First-principles data

Compound; Symmetry; Functional; Remark; Result
B33 CuZr; -; AM05; -; "unit cell volume (8 atoms) 134.7 Å³; volume per atom 16.84 Å³"
Hf4ZnGaN2; P-6m2; rVV10; -; "volume of the unit cell 127.3 Å³; number of formula units Z 1"
CsYPuI6; P312; r2SCAN+U; -; unit cell volume (Z = 1) 486.4 Å³
NbIr3; P6_3/mmc; r2SCAN+SOC; -; unit cell volume (Z = 2) 118.6 Å³
CdZnO2; P3m1; DFT (r2SCAN); -; "unit-cell volume 51.36 Å³; number of formula units Z 1"
tetragonal BaC2; I4/mmm; hybrid DFT (HSE06); -; "unit cell volume 138.2 Å³; number of formula units Z 2"
AuRhGeSeS3; C2/m; DFT (r2SCAN); -; cell volume (Z = 4) 538.7 Å³
strontium stannate; R-3c; hybrid DFT (HSE06); -; "volume of the conventional unit cell (hexagonal axes) 396.1 Å³; number of atoms in the cell 30; volume per atom 13.20 Å³"
Pr2Mo4O15; P-1; hybrid DFT (HSE06); -; "unit-cell volume 666.1 Å³; number of atoms in the cell 42"
LaMgGa4; P6/mmm; DFT (r2SCAN); -; unit cell volume (Z = 1) 122.5 Å³
Ba2CuZn7; P-4m2; DFT (r2SCAN); -; "unit cell volume 216.2 Å³; number of formula units Z 1; volume per atom 21.62 Å³"
CuNi3Sn2Sb; Cm; DFT (r2SCAN); -; "volume of the conventional unit cell 233.3 Å³; number of formula units Z 2"
orthorhombic perovskite samarium scandate; -; revPBE; -; cell volume (20 atoms) 263.6 Å³
fcc iron; -; DFT (PBE); not the ground state; unit-cell volume (4 atoms) 42.16 Å³
LaTaNbCu2; I-4m2; DFT (r2SCAN); -; "volume of the unit cell 195.8 Å³; number of formula units Z 2"
PbTiSbO6; P-31c; DFT (r2SCAN); -; "unit-cell volume (18 atoms) 233.6 Å³; volume per atom 12.98 Å³"
In3BN4; P-43m; DFT (PBEsol); -; unit-cell volume (8 atoms) 99.26 Å³
BiSb3Se3Te3; R3m; SevenNet-0+D3(BJ) (machine-learned potential); -; "unit cell volume (hexagonal axes) 880.0 Å³; number of atoms in the cell 30"
SrAu3Ga; I4mm; DFT (r2SCAN); doubtful: it relaxed to a cell whose proportions differ from the given one's by over 8%; "conventional cell volume 222.8 Å³; number of atoms in the cell 10"
TaAlRu3; Cmcm; DFT (PBEsol); -; "unit cell volume 285.4 Å³; number of atoms in the cell 20"
Ti6CuGa2; P-62m; DFT (r2SCAN); -; "cell volume V 144.6 Å³; number of atoms in the cell 9"
Ga2Al2N3P; P3m1; rev-vdW-DF2; -; "unit-cell volume 103.6 Å³; number of formula units Z 1"
ScPtGaSi; Cmc2_1; DFT (r2SCAN); -; "unit cell volume 258.4 Å³; number of formula units Z 4"
orthorhombic perovskite MgTiO3; Pnma; rigid-ion Morse (force field); -; "unit cell volume 201.6 Å³; number of formula units Z 4"
EuSe2; I4/mcm; r2SCAN+rVV10; -; "cell volume 306.5 Å³; number of formula units Z 4; volume per atom 25.54 Å³"
Ag2Zn6Ga3; P-1; DFT (r2SCAN); -; "volume of the unit cell 173.9 Å³; number of atoms in the cell 11; volume per atom 15.81 Å³"
monoclinic thallium gallium diselenide; -; r2SCAN+rVV10; -; "unit-cell volume 1773 Å³; number of formula units Z 16"
MnZn; Pm-3m; DFT (PBEsol); -; "unit cell volume 25.31 Å³; number of atoms in the cell 2; volume per atom 12.66 Å³"
MgZnAl4O8; F-43m; PW91; -; "unit cell volume 551.5 Å³; number of atoms in the cell 56"
Cs3Rb5Te4; Pm; hybrid DFT (HSE06); -; "cell volume V (12 atoms) 601.8 Å³; volume per atom 50.15 Å³"
InGa3As4; R3m; DFT-LDA; -; "conventional cell volume (hexagonal axes) 565.2 Å³; number of formula units Z 3"
Nb3GeC; Cmcm; PET-OMat-S (machine-learned potential); -; "unit-cell volume 300.5 Å³; number of formula units Z 4"